Be2Ge2PBi3 in C2, No. 5 was studied in HSE06, where its unit cell volume (16 atoms) equals 396.5 Å³.

Sr2Ca in I4/mmm, No. 139 was studied in r²SCAN, where its unit cell volume (6 atoms) equals 312.1 Å³.